{"formula": "Ca3WO6 (010)/CuInS2 (110)", "xc": "r²SCAN+rVV10", "work of separation [J/m²]": 1.09, "shortest distance across [Å]": 1.98, "interface dipole [eV]": -0.910}